First-principles data

r2SCAN+D3(BJ) gives trigonal TiCsO6I (#149) a cell volume V of 155.6 Å³, a number of atoms in the cell of 9 and a volume per atom of 17.29 Å³.

DFT-LDA predicts that delafossite CuGaO2 (R-3m) has a unit cell volume (hexagonal axes) of 126.3 Å³ and a number of formula units Z of 3.

optB86b-vdW predicts that RbBiGeS4 (P21/c) has a unit cell volume of 753.5 Å³, a number of atoms in the cell of 28 and a volume per atom of 26.91 Å³.

GGA-PBEsol gives orthorhombic Bi2O3 (#60) a unit-cell volume of 344.3 Å³ and a number of formula units Z of 4.

r2SCAN meta-GGA gives cubic AlHf3C4 (#221) a unit cell volume of 96.00 Å³ and a number of formula units Z of 1.

r2SCAN meta-GGA gives tetragonal MoHfN (#129) a volume of the conventional unit cell (Z = 2) of 78.84 Å³.

r2SCAN meta-GGA predicts that trigonal FeNaIO6 (#149) has a unit cell volume of 111.0 Å³ and a number of atoms in the cell of 9.

r2SCAN+D4 predicts that tetragonal In (#139) has a volume of the conventional unit cell of 51.70 Å³, a number of atoms in the cell of 2 and a volume per atom of 25.85 Å³.